Computed values

[r2SCAN+rVV10] SrBiS2Br in Pnma: formation energy = -1.4 eV per atom
[DFT-r2SCAN] As₂Ba₂OZn₂ in P6̄m2: formation energy = -1.4 eV per atom